Computed values

When mobile electrons in BaSe3 (space group P-42_1m, No. 113) is calculated with r2SCAN+SOC, the Seebeck coefficient α for a doping density of 1e+18/cm³ at 900 K is -683 uV/K, the Seebeck coefficient α for a doping density of 1e+19/cm³ at 900 K is -492 uV/K, the Seebeck coefficient α for a doping density of 1e+20/cm³ at 900 K is -302 uV/K and the Seebeck coefficient α for a doping density of 1e+21/cm³ at 900 K is -141 uV/K. When holes in the valence band of Ge5Si11 (space group P1, No. 1) is calculated with HSE06+SOC, the Seebeck coefficient α for a doping density of 1e+18/cm³ at 900 K is 598 uV/K, the Seebeck coefficient α for a doping density of 1e+19/cm³ at 900 K is 440 uV/K, the Seebeck coefficient α for a doping density of 1e+20/cm³ at 900 K is 249 uV/K and the Seebeck coefficient α for a doping density of 1e+21/cm³ at 900 K is 81 uV/K. When mobile electrons in PdLaKO3 (space group C2/m, No. 12) is calculated with r2SCAN+SOC (remark: The undoped crystal's own electrons and holes change the coefficient by 10 μV/K or more up to 10¹⁸ per cm³ at 600 K and up to 10¹⁹ at 900 K, and the second set's often at heavier doping and lower temperature too. Those values hang on the gap, and on giving electrons and holes the same relaxation time. r2SCAN usually makes a gap too narrow. HSE06 gives these bands a gap of 2.19 eV), the Seebeck coefficient α for a doping density of 1e+18/cm³ at 900 K is -369 uV/K, the Seebeck coefficient α for a doping density of 1e+19/cm³ at 900 K is -410 uV/K, the Seebeck coefficient α for a doping density of 1e+20/cm³ at 900 K is -298 uV/K and the Seebeck coefficient α for a doping density of 1e+21/cm³ at 900 K is -118 uV/K. When holes in the valence band of BaHfP2O8 (space group C2/m, No. 12) is calculated with r2SCAN+SOC, the Seebeck coefficient α for a doping density of 1e+18/cm³ at 900 K is 835 uV/K, the Seebeck coefficient α for a doping density of 1e+19/cm³ at 900 K is 636 uV/K, the Seebeck coefficient α for a doping density of 1e+20/cm³ at 900 K is 438 uV/K and the Seebeck coefficient α for a doping density of 1e+21/cm³ at 900 K is 242 uV/K.